Simulation summary

Tl3CdBr6 (P2_1/c)
functional: r2SCAN+rVV10
atomic volume: 31.8 Å^3/atom

Pd2CuP (Pnma)
functional: r²SCAN
density of states at the Fermi level: 0.36 per eV per atom

ZnInPO (Pmc21)
functional: GGA-PBEsol
spectral reflectance at 589 nm: 29.21 %
index of refraction at 589 nm: 3.149
extinction coefficient k at 589 nm: 0.761
index of refraction at 193 nm: 1.626
extinction coefficient k at 193 nm: 1.926

(10-11)-oriented Sr3Cr2MoO9 surface (P-3m1), a half-occupied layer of SrO termination above CrO2, SrO and MoO2, from the bulk band edges
functional: HSE06
conduction band minimum below the vacuum level: 2.95 eV

TaCl4F (I-4)
functional: r2SCAN+rVV10
bulk modulus: 11 GPa

V3O4F2 (C2/m)
functional: r2SCAN+U
energy above the ground-state hull: 26 meV atom⁻¹
ρ_calc: 4.40 g/cm3

Na3ErI6 (C2)
functional: r2SCAN+rVV10
bulk modulus: 13 GPa

Zn4BeS5 (I-4m2), Li on Be's site
functional: HSE06
remark: further charges may be stable
trap level E_t − E_v (0/-): 0.14 eV
trap depth E_c − E_t (0/-): 3.61 eV

Mn3Pd12Sb (P4/mmm)
functional: r2SCAN with spin–orbit coupling
magnetocrystalline anisotropy constant: -0.17 MJ/m³
magnetocrystalline anisotropy energy: -0.085 meV per magnetic atom
spin-only saturation magnetization μ₀M_s: 0.71 T

MgIrGe (P4/nmm), (100) surface, 12.2 Å film
functional: r2SCAN+rVV10
E_vac − E_F: 4.39 eV

Sr2AlSbTe5 (Cmc2_1)
functional: r2SCAN+rVV10
effective mass of electrons along the crystallographic a axis: 0.17 m_0
electron effective mass along c: 1.3 m_0
effective electron mass in the b direction: 3.0 m_0

MgCd3O4 (Pmmm), Li on Cd's site, site 2t at 0.5 0.5 0.24, in the growth that favours it most
functional: r2SCAN with HSE06 band edges
formation energy (charge +1, Fermi level at VBM): 2.07 eV
formation energy (charge 0, Fermi level at VBM): 1.31 eV
formation energy (charge -1, Fermi level at VBM): 1.32 eV

MgO (Fm-3m), gallium dopant on a magnesium site next to a titanium dopant on a magnesium site
functional: r²SCAN
binding energy E_b (> 0 is attractive) for Ga_Mg^+ + Ti_Mg^2+ ⇌ (Ga_Mg–Ti_Mg)^3+: -0.88 eV
binding energy E_b (> 0 is attractive) for Ga_Mg^+ + Ti_Mg^+ ⇌ (Ga_Mg–Ti_Mg)^2+: -0.41 eV
binding energy E_b (> 0 is attractive) for Ga_Mg^+ + Ti_Mg^0 ⇌ (Ga_Mg–Ti_Mg)^+: 0.00 eV
binding energy E_b (> 0 is attractive) for Ga_Mg^- + Ti_Mg^0 ⇌ (Ga_Mg–Ti_Mg)^-: 0.31 eV

B2PSb (R3m)
functional: PBE0
computed VBM–CBM gap: 1.60 eV

La3MgAlS7 (P6_3), lanthanum-on-magnesium antisite defect
functional: r2SCAN with HSE06 band edges
remark: further charges may be stable
unpaired-electron count n_unp at a net charge of +1: 0.00
unpaired-electron count n_unp at a net charge of 0: 1

Ag3Zn2Ga6 (R-3m)
functional: r²SCAN
per-atom electron population of the occupied Ag(4d) states: 9.8
silver 4d band centre (filled states only, Fermi level at zero): -5.27 eV
per-atom electron population of the occupied Zn(3d) states: 9.9
zinc 3d band centre (filled states only, Fermi level at zero): -7.92 eV
per-atom electron population of the occupied Ga(4s) states: 1.3
gallium 4s band centre (filled states only, Fermi level at zero): -5.95 eV

Mn2OF2 (C2/c)
functional: r2SCAN+U
per-atom electron population of the occupied Mn(3d) states: 5.2
occupied Mn 3d band centre relative to the VBM: -2.51 eV
per-atom electron population of the occupied O(2p) states: 5.3
occupied O 2p band centre relative to the VBM: -3.15 eV
per-atom electron population of the occupied F(2p) states: 5.7
occupied F 2p band centre relative to the VBM: -5.62 eV

Sn2Te5 (C2/m)
functional: M11
computed minimum direct energy gap: 4.770 eV

AlB2-type YSi2(11-20) on trigonal TiS2(0001)
functional: r2SCAN+rVV10
shortest interfacial contact distance: 2.78 angstrom
interfacial dipole energy: -2.15 eV

Os2Si (Pnma)
functional: r²SCAN
ρ_calc: 16.96 g/cm3
cohesive energy of the solid: 7.06 eV per atom
DOS at E_F: 0.577 per eV per atom

C8H7CuIN3 (P-1)
functional: r2SCAN+rVV10
bulk modulus divided by modulus of rigidity: 2.66
longitudinal wave velocity: 3.03 km s⁻¹
shear sound velocity: 1.51 km s⁻¹
mean sound velocity v_m: 1.70 km s⁻¹
Debye temperature (Θ_D): 227 K
κ_min: 0.68 W/mK

BaCaAg4In2 (R-3m)
functional: r²SCAN
hyperbolic bandwidth: 0.00 eV
mean interband ε″ (800–2500 nm): 27

Ni(VO)2(PO4)2·4H2O (I4/m)
functional: r2SCAN+U
effective mass of conduction electrons within the a–b plane: 5.3 m_0
electron effective mass along c: 21 m_0

amorphous LaTeOx (La:Te = 27:73)
functional: r2SCAN+rVV10
remark: a learned potential made the glass; this method failed its lab check; its conductivities tend to be low
κ at 300 K in the Allen-Feldman model: 0.479 W/mK
thermal diffusivity coefficient at 300 K: 0.243 mm²/s